First-principles data

According to r2SCAN, Al3GaIrSr (Pmma) has a field gradient Vzz (Sr) of -5.08 ×10²¹ V/m², a field gradient's asymmetry (Sr) of 0.82, a quadrupole coupling size (Sr) of 37.5 MHz, a highest NQR line (Sr) of 5.89 MHz, a field gradient Vzz (Ga) of 1.22 ×10²¹ V/m² and a field gradient's asymmetry (Ga) of 0.58.
At the r2SCAN level, PuULa2N6 (P2_1/c) shows a field gradient Vzz (La) of -11.0 ×10²¹ V/m², a field gradient's asymmetry (La) of 0.28, a quadrupole coupling size (La) of 54.8 MHz and a highest NQR line (La) of 11.6 MHz.
At the r2SCAN level, SrRhPdSnSb (P4/nmm) shows a field gradient Vzz (Sr) of 0.78 ×10²¹ V/m², a field gradient's asymmetry (Sr) of 0.00, a quadrupole coupling size (Sr) of 5.79 MHz, a highest NQR line (Sr) of 0.964 MHz, a field gradient Vzz (Rh) of -1.76 ×10²¹ V/m² and a field gradient's asymmetry (Rh) of 0.00.
At the r2SCAN level, Mg2Na2F7 (Fd-3m) shows a field gradient Vzz (Na) of -1.43 ×10²¹ V/m², a field gradient's asymmetry (Na) of 0.00, a quadrupole coupling size (Na) of 3.60 MHz, a highest NQR line (Na) of 1.80 MHz, a field gradient Vzz (Mg) of 0.66 ×10²¹ V/m² and a field gradient's asymmetry (Mg) of 0.00.
According to r2SCAN+rVV10, BaZnBiF (P4/nmm) has a field gradient Vzz (Ba) of 4.96 ×10²¹ V/m², a field gradient's asymmetry (Ba) of 0.00, a quadrupole coupling size (Ba) of 28.3 MHz, a highest NQR line (Ba) of 14.2 MHz, a field gradient Vzz (Zn) of -1.51 ×10²¹ V/m² and a field gradient's asymmetry (Zn) of 0.00.
At the r2SCAN level, ScHfZr2N (P4/mmm) shows a field gradient Vzz (Sc) of 0.97 ×10²¹ V/m², a field gradient's asymmetry (Sc) of 0.00, a quadrupole coupling size (Sc) of 5.16 MHz, a highest NQR line (Sc) of 1.11 MHz, a field gradient Vzz (Hf) of -38.7 ×10²¹ V/m² and a field gradient's asymmetry (Hf) of 0.00.
According to r2SCAN, AlCu11Y (C2/m) has a field gradient Vzz (Y) of -1.73 ×10²¹ V/m², a field gradient's asymmetry (Y) of 0.53, a field gradient Vzz (Al) of -1.72 ×10²¹ V/m², a field gradient's asymmetry (Al) of 0.55, a quadrupole coupling size (Al) of 6.09 MHz and a highest NQR line (Al) of 1.73 MHz.
According to r2SCAN, ScRh2IrB (P4/mmm) has a field gradient Vzz (Sc) of 0.85 ×10²¹ V/m², a field gradient's asymmetry (Sc) of 0.00, a quadrupole coupling size (Sc) of 4.51 MHz, a highest NQR line (Sc) of 0.966 MHz and a field gradient's asymmetry (Rh) of 0.13.
According to r2SCAN, Pd15Mg2Ca2 (R-3m) has a field gradient Vzz (Ca) of 2.33 ×10²¹ V/m², a field gradient's asymmetry (Ca) of 0.00, a quadrupole coupling size (Ca) of 2.30 MHz, a highest NQR line (Ca) of 0.493 MHz, a field gradient Vzz (Mg) of 1.57 ×10²¹ V/m² and a field gradient's asymmetry (Mg) of 0.00.
According to r2SCAN+U, KPaVO4 (Imma) has a field gradient Vzz (K) of 2.75 ×10²¹ V/m², a field gradient's asymmetry (K) of 0.55, a quadrupole coupling size (K) of 4.01 MHz, a highest NQR line (K) of 2.10 MHz, a field gradient Vzz (V) of 1.31 ×10²¹ V/m² and a field gradient's asymmetry (V) of 0.52.
At the r2SCAN+rVV10 level, Np3PbNa2S8 (R3m) shows a field gradient Vzz (Pb) of 9.55 ×10²¹ V/m² and a field gradient's asymmetry (Pb) of 0.03.
At the r2SCAN level, Y3Ni4B4C3 (I4/mmm) shows a field gradient Vzz (Ni) of 2.99 ×10²¹ V/m², a field gradient's asymmetry (Ni) of 0.13, a quadrupole coupling size (Ni) of 11.7 MHz and a highest NQR line (Ni) of 5.87 MHz.
At the r2SCAN level, Rh3ZrY2 (P-3m1) shows a field gradient Vzz (Y) of -0.23 ×10²¹ V/m², a field gradient's asymmetry (Y) of 0.00, a field gradient Vzz (Zr) of 1.23 ×10²¹ V/m², a field gradient's asymmetry (Zr) of 0.00, a quadrupole coupling size (Zr) of 5.22 MHz and a highest NQR line (Zr) of 1.56 MHz.
At the r2SCAN+rVV10 level, Ba4Sb2O (P21/m) shows a field gradient Vzz (O) of -0.71 ×10²¹ V/m², a field gradient's asymmetry (O) of 0.11, a quadrupole coupling size (O) of 0.437 MHz and a highest NQR line (O) of 0.131 MHz.
According to r2SCAN, Ni2Rh5Pt2 (C2/m) has a field gradient Vzz (Ni) of -0.73 ×10²¹ V/m², a quadrupole coupling size (Ni) of 2.85 MHz and a highest NQR line (Ni) of 1.42 MHz.
At the r2SCAN level, SnNi2LaSb (P4/nmm) shows a field gradient Vzz (La) of 3.42 ×10²¹ V/m², a field gradient's asymmetry (La) of 0.00, a quadrupole coupling size (La) of 17.0 MHz, a highest NQR line (La) of 3.65 MHz, a field gradient Vzz (Sn) of -14.5 ×10²¹ V/m² and a field gradient's asymmetry (Sn) of 0.00.
At the r2SCAN level, Sn2NiMg2 (C2/m) shows a field gradient Vzz (Ni) of -1.30 ×10²¹ V/m², a field gradient's asymmetry (Ni) of 0.40, a quadrupole coupling size (Ni) of 5.10 MHz and a highest NQR line (Ni) of 2.62 MHz.
At the r2SCAN level, Ga5WTi6 (C2/m) shows a field gradient Vzz (W) of 8.53 ×10²¹ V/m² and a field gradient's asymmetry (W) of 0.44.
At the r2SCAN level, U2O2Te (I4/mmm) shows a field gradient Vzz (O) of 0.50 ×10²¹ V/m², a field gradient's asymmetry (O) of 0.56, a quadrupole coupling size (O) of 0.308 MHz, a highest NQR line (O) of 0.087 MHz, a field gradient Vzz (Te) of -1.28 ×10²¹ V/m² and a field gradient's asymmetry (Te) of 0.35.
At the r2SCAN level, Sc2As (Pnma) shows a field gradient Vzz (As) of 5.99 ×10²¹ V/m², a field gradient's asymmetry (As) of 0.33, a quadrupole coupling size (As) of 45.0 MHz and a highest NQR line (As) of 22.9 MHz.
According to r2SCAN, NaSbSeS (R3m) has a field gradient Vzz (Na) of -0.173 ×10²¹ V/m², a field gradient's asymmetry (Na) of 0.00, a quadrupole coupling size (Na) of 0.434 MHz, a highest NQR line (Na) of 0.217 MHz, a field gradient Vzz (Sb) of 0.99 ×10²¹ V/m² and a field gradient's asymmetry (Sb) of 0.00.
According to r2SCAN, CrTeS (F-43m) has a field gradient Vzz (S) of -3.75 ×10²¹ V/m², a field gradient's asymmetry (S) of 0.76, a quadrupole coupling size (S) of 6.29 MHz and a highest NQR line (S) of 3.43 MHz.
According to r2SCAN, SnNi8Ca3 (R3m) has a field gradient Vzz (Sn) of 0.86 ×10²¹ V/m² and a field gradient's asymmetry (Sn) of 0.00.
According to r2SCAN, Pt2W (Cmcm) has a field gradient Vzz (W) of 11.0 ×10²¹ V/m² and a field gradient's asymmetry (W) of 0.94.